DFT results

Compound	Symmetry	Case	Method	κL along a [W m-1 K-1]	b-axis lattice thermal conductivity [W m-1 K-1]	κL along c [W m-1 K-1]
FeRh2Se4	C2/m	temp. 300 K	r²SCAN	1.7	4.0	3.4